Computed values

formula  symmetry  system  method  remark  900 K Seebeck coefficient when doped to 1e+18 carriers per cubic centimeter [uV/K]  900 K Seebeck coefficient when doped to 1e+19 carriers per cubic centimeter [uV/K]  900 K Seebeck coefficient when doped to 1e+20 carriers per cubic centimeter [uV/K]  900 K Seebeck coefficient when doped to 1e+21 carriers per cubic centimeter [uV/K]
La₆WO₁₂  R3̄  holes  r2SCAN + spin-orbit coupling  The holes are so heavy that they may hop rather than move in bands, which the calculation assumes  853  654  456  256